Computed values

Crystal; Symmetry; Method; Result
Pb₂TeS; R3̄m, No. 166; PET-OMat-S (machine-learned potential); "cell volume (hexagonal axes) 372.1 Å³; number of formula units Z 3"
KLaTi₂O₆; Amm2, No. 38; PBE; "volume of the conventional unit cell 247.0 Å³; number of atoms in the cell 20"
ReMn₂Ga; Fm3̄m, No. 225; r2SCAN+rVV10; "unit cell volume 194.0 Å³; number of atoms in the cell 16"
W2N; Pmmn; LDA; "volume of the conventional unit cell 70.58 Å³; number of formula units Z 2"
MoCrSi₄; C2/m, No. 12; r2SCAN; volume of the conventional unit cell (12 atoms) 150.4 Å³
ordered Hg₀.₇₅Zn₀.₂₅S; Amm2, No. 38; SOGGA11; cell volume (16 atoms) 427.5 Å³
TaV₂N; C2/m, No. 12; MACE-MPA-0 (machine-learned potential); "volume of the conventional unit cell 98.57 Å³; number of formula units Z 2; volume per atom 12.32 Å³"
OsP₄; C222₁, No. 20; r2SCAN+rVV10; unit-cell volume (20 atoms) 310.8 Å³
Co₂SbVO₆; Cmcm, No. 63; PBE+U; "unit cell volume 550.4 Å³; number of atoms in the cell 40"
Tl₂HgO₂; P2₁/c, No. 14; r2SCAN+rVV10; cell volume V (10 atoms) 207.8 Å³
ordered Cd₀.₂₅Hg₀.₂₅Zn₀.₅Se; Pmm2, No. 25; PBE; "unit cell volume (8 atoms) 213.5 Å³; volume per atom 26.69 Å³"
ordered Mg₀.₈Zn₀.₂Pd₃; P4/mmm, No. 123; r2SCAN; "volume of the unit cell (20 atoms) 301.2 Å³; volume per atom 15.06 Å³"